Simulation summary

orthorhombic GdMnGe2O7 in No. 67, at T = 600 K | r2SCAN+U | frequency below which heat is carried (50%) 66 cm-1 | frequency below which heat is carried (90%) 269 cm-1
alpha-quartz SiO2, Ga(Si)-C(O) associate | HSE (remark: C_O–Ga_Si(-3) may not be converged; C_O–Ga_Si can rearrange into a lower defect) | net spin moment (charge -3) 0 μB
monoclinic HfMo4 in No. 12 | r²SCAN | reflectance (450 nm) 59 % | reflectance (550 nm) 60 % | reflectance (633 nm) 61 % | reflectance (650 nm) 62 %
trigonal EuMn2Sb2 in No. 164 | r2SCAN+rVV10 | field gradient Vzz (Eu) -0.51 ×10²¹ V/m² | field gradient's asymmetry (Eu) 0.00 | quadrupole coupling size (Eu) 11.1 MHz | highest NQR line (Eu) 3.34 MHz | field gradient Vzz (Mn) -1.34 ×10²¹ V/m² | field gradient's asymmetry (Mn) 0.00
orthorhombic Ti6AlBi in No. 38, XPS Ti 2p signal, reference: titanium, in space group 194 | r²SCAN | binding energy from the Fermi level 453.36 eV | binding energy shift -0.44 eV | initial state part of the shift -0.30 eV | screening part of the shift -0.14 eV
monoclinic Rb2CaThTe4 in No. 10 | LMBJ (remark: doubtful) | hole mass (harmonic mean over directions) 0.727 m_e
orthorhombic CaLa5Ag6 in No. 65 | r²SCAN | calculated band gap 0.00 eV
monoclinic LiGaBr3 in No. 11 | r2SCAN+rVV10 | energy above hull 0.0 meV/atom | cohesive energy 3.05 eV/atom | density 3.97 g/cm³
Ag4(SO4)Te in P213, neutral Te vacancy, Te-rich | r²SCAN | unrelaxed formation energy 3.19 eV | change of net moment 0.0 μB
rhombohedral Mg3CoCl8 in No. 166, at T = 300 K | r2SCAN+U+rVV10 | frequency below which heat is carried in 100 nm grains (50%) 68 cm-1 | frequency below which heat is carried in 100 nm grains (90%) 162 cm-1
Cr2TiO8 in C2/c | r2SCAN+rVV10 shifted to the HSE06 gap | onset of direct absorption at 1 per μm 3.75 eV | calculated onset above band gap 0.05 eV | onset of direct absorption at 10 per μm 3.82 eV | direct absorption at 589 nm 0.00 per μm | efficiency of an ideal solar cell 0.5 μm thick by direct absorption 0.4 %
rhombohedral Ba3ScIrO6 in No. 167, at T = 600 K | r²SCAN | frequency below which heat is carried (50%) 65 cm-1 | frequency below which heat is carried (90%) 228 cm-1
hexagonal Mg3(BO3)F3 in No. 176, at T = 300 K | r²SCAN | lattice thermal conductivity within one 100 nm grain (a) 5.8 W/(m K) | lattice thermal conductivity within one 100 nm grain (b) 5.8 W/(m K) | lattice thermal conductivity within one 100 nm grain (c) 17 W/(m K)
monoclinic SnSbSe3 in No. 11 | r2SCAN+rVV10 | mean phonon frequency (Sn) 99 cm-1 | mean phonon frequency (Sb) 96 cm-1 | mean phonon frequency (Se) 112 cm-1
(010)-oriented orthorhombic SrLaAu3 surface in No. 63, 14.3 Å thick film | r²SCAN | density of states within about 0.2 eV of the Fermi level 0.606 states/eV per atom
orthorhombic RbB5O6(OH)4·2H2O in No. 41 | HSE | calculated layer band gap 6.76 eV